DFT results

* half-Heusler ZrPdSn, under biaxial strain of +1.5% in the (111) plane: r2SCAN softest optical mode frequency at q = 0 (negative if unstable) 165.8 cm^-1
* Y2HgZn3 [P6/mmm], wavelength: 633, thickness: 10: PBE metric chroma (C*) 9, planar-surface α_s 41 %, T_vis (daylight, 10 nm thick film) 44 %, width of the hyperbolic energy window 0.00 eV, ΔR between polarizations at 633 nm 10 points
* triclinic GaN5S5Cl4 [P1, No. 1]: r²SCAN+D4 atomic volume 22 A^3/atom
* trigonal AgCuAl [P3m1, No. 156]: LDA bulk modulus B_0 130 GPa